Be3ZnSe4 in P-43m (at 5 GPa) was studied in vdW-DF3-opt1 (remark: without LO-TO splitting), where its highest zone-center phonon equals 588 cm⁻¹.